Q: What does r2SCAN give for cubic Tb3Au3Sb4 in I-43d?
A: The mean LO phonon frequency ωLO is 13 meV.